r2SCAN+rVV10 gives a neutral Ba-site vacancy in tetragonal Ba2S3 (I4_1md, no. 109) (4a position, fractional coordinates 0, 0, 0.4, barium-rich environment) a net magnetic moment change Δμ of 0.0 μB.